DFT results

| Formula | Space group | Case | Theory | Remark | Result |
|---|---|---|---|---|---|
| hexagonal Mo2STe3 | #187 | niobium-on-molybdenum substitution (site 1 of 3), 1-in-12 replacement | HSE06 | doubtful | total spin magnetic moment of the cell 0.500 Bohr magnetons; maximum site-projected spin moment 0.075 Bohr magnetons |
| orthorhombic CdPbRb2 | #63 | indium-on-lead substitution, 1-in-8 replacement | r2SCAN | - | total spin magnetic moment of the cell 1 Bohr magnetons |
| rhombohedral LaAlO3 | R-3c | Zn substituting for Al, 1 in 14 | r2SCAN+D4 | - | total spin magnetic moment of the cell 1 Bohr magnetons; maximum site-projected spin moment 0.129 Bohr magnetons |
| orthorhombic O5Ta2 | #59 | silicon-on-oxygen substitution (site 1 of 3), 10% Si-doped | HSE06 | doubtful | total spin magnetic moment of the cell 0.375 Bohr magnetons; maximum site-projected spin moment 0.097 Bohr magnetons |